With DFT-r2SCAN, we obtain for LiSr₃BiO₆ (C2/c) a CBM effective mass of 0.54 m₀.
With r2SCAN+rVV10, we obtain for SrLaAsS (R3m) a CBM effective mass of 0.37 m₀.
Calculations on K₂Na(NH₂)₃ (P4₂/m) with DFT-r2SCAN yield a CBM effective mass of 0.49 m₀.
With DFT-PBEsol, we obtain for K₂Mg₂SbBi (P4mm) a CBM effective mass of 0.10 m₀.
Calculations on PbCd3Se4 (I-42m) with DFT (LDA) yield a CBM effective mass of 0.57 m₀.
Calculations on zinc-blende BeS (F-43m) (+1.5% biaxial strain in the (111) plane) with DFT-r2SCAN yield a CBM effective mass of 0.37 m₀.
Calculations on GdBiCuO₄ (I4mm) with r2SCAN+rVV10 yield a CBM effective mass of 0.82 m₀.
With DFT-PBEsol, we obtain for RbIrS₂ (P-3m1) a CBM effective mass of 0.42 m₀.
Calculations on K₃Na₃ScBr₈ (R-3m) with r2SCAN+rVV10 yield a CBM effective mass of 9.50 m₀.
With DFT-r2SCAN, we obtain for Tl3Al2(PO4)3 (Pnma) a CBM effective mass of 0.83 m₀.
Calculations on PtS₂ (P6₃mc) with r2SCAN+rVV10 yield a CBM effective mass of 0.35 m₀.
With r2SCAN+rVV10, we obtain for Na2PbCl6 (R-3) a CBM effective mass of 2.00 m₀.